Computed values

compound; space group; system; method; result
calcium metagermanate (CaGeO3); P-1, no. 2; F_O center, Wyckoff position 2i (0.36, 0.88, 0.62); DFT-HSE06; "(+/-) charge transition level above the VBM 3.81 eV; (+/-) charge transition level below the CBM 1.42 eV"
rock-salt yttrium(III) nitride; Fm-3m, no. 225; N_i center; r2SCAN with HSE06 band edges; "(+/0) charge transition level above the VBM 0.64 eV; (+/0) charge transition level below the CBM 0.45 eV; (0/-) charge transition level above the VBM 0.87 eV; (0/-) charge transition level below the CBM 0.23 eV"
magnesium tungsten nitride (Mg3WN4); Pmn21, no. 31; N_W center; DFT-HSE06; "(3+/2+) charge transition level above the VBM 0.99 eV; (3+/2+) charge transition level below the CBM 3.83 eV; (0/-) charge transition level above the VBM 2.63 eV; (0/-) charge transition level below the CBM 2.19 eV"
HgBeSe2; I-42d; Al on Be's site; r2SCAN with HSE06 band edges; "(+/0) charge transition level above the VBM 1.85 eV; (+/0) charge transition level below the CBM 0.01 eV"